| crystal | symmetry | method | result |
|---|---|---|---|
| TiFe3Cd2 | P4/mmm | PET-OMat-S (machine-learned potential) | volume of the unit cell 92.23 Å³; number of atoms in the cell 6 |
| Sr2MoO5 | #62 | r²SCAN | volume of the unit cell (32 atoms) 484.5 Å³; volume per atom 15.14 Å³ |
| Pb3YbSn2S8 | #1 | r2SCAN+rVV10 | volume of the unit cell 361.9 Å³; number of atoms in the cell 14 |
| Mn2Fe3 | #12 | GGA-PBEsol | volume of the unit cell 107.1 Å³; number of formula units Z 2 |